{"formula": "CaPt5", "sg": "#191", "xc": "r²SCAN", "cell volume [Å³]": 109.1, "number of atoms in the cell": 6}
{"formula": "Bi2NiPdO6", "sg": "#14", "xc": "r2SCAN+U", "cell volume (20 atoms) [Å³]": 245.0}
{"formula": "Mg4CdZnO6", "sg": "#164", "xc": "SevenNet-0+D3(BJ) (machine-learned potential)", "cell volume [Å³]": 121.0, "number of atoms in the cell": 12}
{"formula": "Ga3Al4As6Sb", "sg": "Imm2", "xc": "GGA-PBEsol", "cell volume (28 atoms) [Å³]": 662.6}
{"formula": "TiNb3", "sg": "#225", "xc": "GGA-PBEsol", "cell volume (Z = 4) [Å³]": 274.5}
{"formula": "gold monoiodide (AuI)", "sg": "#138", "xc": "r2SCAN+rVV10", "cell volume (Z = 4) [Å³]": 255.2}
{"formula": "AlIn3NP3", "sg": "#8", "xc": "PET-MAD-S 1.6 (machine-learned potential)", "cell volume [Å³]": 340.7, "number of atoms in the cell": 16, "volume per atom [Å³]": 21.29}
{"formula": "magnesium carbonate (MgCO3)", "sg": "#150", "xc": "PET-MAD-S 1.6 (machine-learned potential)", "cell volume [Å³]": 141.2, "number of atoms in the cell": 15}
{"formula": "ordered CuBr1.5Cl0.5", "sg": "#6", "xc": "r2SCAN+D3(BJ)", "remark": "doubtful", "cell volume [Å³]": 146.2, "number of atoms in the cell": 6}
{"formula": "ScTiAs2", "sg": "#166", "xc": "r²SCAN", "cell volume (hexagonal axes) [Å³]": 225.4, "number of atoms in the cell": 12}
{"formula": "Li2NbVSe4", "sg": "P-6m2", "xc": "GGA-PBEsol", "cell volume (Z = 1) [Å³]": 136.0, "volume per atom [Å³]": 17.00}
{"formula": "Na3CeSc3Se8", "sg": "#166", "xc": "r2SCAN+rVV10", "cell volume (hexagonal axes) [Å³]": 1108, "number of formula units Z": 3}
{"formula": "Ag3Rh", "sg": "P63/mmc", "xc": "GGA-PBEsol", "cell volume (8 atoms) [Å³]": 126.9, "volume per atom [Å³]": 15.86}
{"formula": "zirconium(IV) telluride (ZrTe2)", "sg": "#164", "xc": "PBE+D3(BJ)", "cell volume (Z = 1) [Å³]": 85.11}
{"formula": "Sr2Zr7O16", "sg": "#148", "xc": "HSE", "cell volume (hexagonal axes, 75 atoms) [Å³]": 948.8}
{"formula": "cubic tripotassium antimonide", "xc": "r²SCAN", "cell volume (Z = 4) [Å³]": 605.3}
{"formula": "Mg2InO2(BO3)", "sg": "P2/m", "xc": "GGA-PBEsol", "cell volume [Å³]": 189.0, "number of atoms in the cell": 18}
{"formula": "Ga3P2As", "sg": "#21", "xc": "r2SCAN+SOC", "cell volume (Z = 4) [Å³]": 505.0}
{"formula": "ordered Hf0.5Zr0.5O2", "sg": "#7", "xc": "PET-OMAD-S (machine-learned potential)", "cell volume [Å³]": 132.8, "number of atoms in the cell": 12}
{"formula": "CaSn2Sb", "sg": "P4/mmm", "xc": "MACE-MPA-0 (machine-learned potential)", "cell volume [Å³]": 110.7, "number of atoms in the cell": 4, "volume per atom [Å³]": 27.67}
{"formula": "ordered Cs0.75Rb0.25Au", "sg": "#194", "xc": "r²SCAN", "cell volume (16 atoms) [Å³]": 929.0}
{"formula": "Y2Sc2Si3", "sg": "#187", "xc": "PET-OMat-S (machine-learned potential)", "cell volume [Å³]": 178.4, "number of formula units Z": 1}
{"formula": "Ba2AlBiO6", "sg": "Fm-3m", "xc": "MACE-MPA-0 (machine-learned potential)", "cell volume (Z = 4) [Å³]": 564.2}
{"formula": "FeCoP4", "sg": "#10", "xc": "r²SCAN", "cell volume (6 atoms) [Å³]": 76.92}